Na2LiAlSb2 (space group Ibam); r2SCAN with spin–orbit coupling; spin-orbit-induced spin splitting in the valence band 0.00 meV; spin-splitting parameter α of the valence band 0.00 eV Å; spin splitting of the conduction band 0.00 meV; spin-splitting strength α in the conduction band 0.00 eV Å
Sn$_{2}$PaK$_{3}$S$_{6}$ (space group C2/m), K vacancy (VK), 4g position, fractional coordinates 0, 0.32, 0, growth environment where the defect forms most readily; r2SCAN+rVV10 with HSE06 band edges; midgap formation energy -0.12 eV
LaSbS$_{2}$F$_{2}$ (space group Pmn2$_{1}$); HSE06+D3(BJ); theoretical bandgap energy 2.65 eV
V$_{3}$SrO$_{7}$ (space group Pmmn); PBEsol+U; optical dielectric constant 3.97; ε$_{ionic}$ 4.53; refractive index 1.99; birefringence 0.093; R (below E$_{g}$) 0.110; electronic contribution to the polarizability 17.7 Å³ per formula unit
RhAsS (space group Pca2$_{1}$); r2SCAN with spin–orbit coupling (remark: The undoped crystal's own electrons and holes change the coefficient by 10 μV/K or more up to 10¹⁸ per cm³ at 900 K, and the second set's often at heavier doping and lower temperature too. Those values hang on the gap, and on giving electrons and holes the same relaxation time. r2SCAN usually makes a gap too narrow. HSE06 gives these bands a gap of 1.83 eV); undoped conductivity σ along lattice vector a divided by scattering time τ at 900 K 0.0054 ×10¹⁸ per Ω m s; b-axis electrical conductivity per relaxation time σ/τ of the undoped material at 900 K 0.0053 ×10¹⁸ per Ω m s; undoped electrical conductivity over relaxation time along the c axis at 900 K 0.0061 ×10¹⁸ per Ω m s
RhNaCs$_{2}$F$_{6}$ (space group Fm-3m); r2SCAN+rVV10; K$_{0}$ 48 GPa
CuPd$_{2}$Ni$_{3}$ (space group C2/m); r2SCAN meta-GGA; enthalpy of formation 0.01 eV atom⁻¹
C12H16NiO2S8 (space group P-1); r2SCAN+rVV10; number of 3d electrons per nickel atom in filled states 8.6; Ni 3d-band center vs. VBM (occupied states) -1.80 eV; number of 1s electrons per hydrogen atom in filled states 0.7; H 1s-band center vs. VBM (occupied states) -5.71 eV; number of 2p electrons per carbon atom in filled states 2.8; C 2p-band center vs. VBM (occupied states) -5.55 eV
Zr3RuRh2Ga3 (space group P-62m); r2SCAN meta-GGA; K$_{0}$ 165 GPa
Co$_{3}$Fe$_{2}$Ge (space group P-3m1); r2SCAN meta-GGA; enthalpy of formation -0.21 eV atom⁻¹
BiLa$_{4}$As$_{3}$ (space group Pmmm); r2SCAN+rVV10; occupied Bi 6p band centre relative to E$_{F}$ -1.52 eV; number of 4s electrons per arsenic atom in filled states 1.6; occupied As 4s band centre relative to E$_{F}$ -9.64 eV; number of 4p electrons per arsenic atom in filled states 3.9; occupied As 4p band centre relative to E$_{F}$ -1.69 eV
Al$_{7}$Ag$_{2}$Gd$_{3}$ (space group R-3m); r2SCAN meta-GGA; free-carrier plasma frequency 3.67 eV; root-mean-square Fermi velocity 5.52 ×10⁵ m/s; ρλ 21.8 ×10⁻¹⁶ Ω m²; lowest plasma frequency ω$_{p}$ 3.22 eV; maximum plasma frequency 3.88 eV; resistivity × MFP along the best axis 19.3 ×10⁻¹⁶ Ω m²